First-principles data

r2SCAN predicts that O₂ScSeY (P2₁/m) has an electron band mass of 0.80 m0.
WC predicts that BeCdSi2As4 (I-4) has an electron band mass of 0.24 m0.
r2SCAN+rVV10 predicts that Ba2OsBiO6 (R-3) (remark: not the ground state) has an electron band mass of 0.59 m0.
r2SCAN gives CmIO5 (C2/c) an electron band mass of 0.51 m0.
r2SCAN+U gives Ca₂CrO₆Sc (P2₁/c) an electron band mass of 1.10 m0.
r2SCAN+U gives CoLi₂O₈Sn₃ (R3̄m) an electron band mass of 0.39 m0.
MS2 predicts that GeI2 (P63mc) has an electron band mass of 0.32 m0.
PBEsol gives Ge₂O₆Ti (P3̄1m) an electron band mass of 1.25 m0.
r2SCAN gives F₆SrZn₂ (P3̄1m) an electron band mass of 0.54 m0.
r2SCAN predicts that TlInF4 (C2/c) has an electron band mass of 0.58 m0.
r2SCAN gives O₄Pr₄Se₃ (Amm2) an electron band mass of 0.27 m0.
r2SCAN predicts that CaIrO₆Pu (P3̄1c) has an electron band mass of 2.60 m0.
r2SCAN gives Dy₂GeO₅ (C2/c) an electron band mass of 0.45 m0.
r2SCAN+rVV10 gives C6H20Br2N2O2 (P-1) an electron band mass of 0.95 m0.
r2SCAN+U predicts that potassium hexafluoromolybdate(III) (K₃MoF₆) (Fm3̄m) has an electron band mass of 0.58 m0.
rVV10 predicts that C₁₀H₁₂N₂Se₄ (P1̄) has an electron band mass of 1.75 m0.
PBEsol predicts that Cd3Ga3As3SeS2 (Cm) has an electron band mass of 0.04 m0.
r2SCAN+rVV10 predicts that AsBa₄H₅ (C2/m) has an electron band mass of 1.00 m0.
r2SCAN+rVV10 predicts that gibbsite alumina trihydrate (P2₁/c) has an electron band mass of 0.47 m0.
r2SCAN gives Ag₂AsLiO₄ (I4̄) an electron band mass of 0.39 m0.
N12 predicts that GeMg₄Se₄Te (I4/m) has an electron band mass of 0.35 m0.
r2SCAN predicts that O₇Rh₂Zr₂ (Fd3̄m) has an electron band mass of 0.96 m0.
GFN1-xTB (tight binding) predicts that karrooite (magnesium dititanate) (-0.8% isotropic strain within the (010) plane) (remark: doubtful) has an electron band mass of 2.22 m0.
r2SCAN gives O₅Sc₂Sr₂ (P4/mmm) (-1% axial strain in the [100] direction) an electron band mass of 0.75 m0.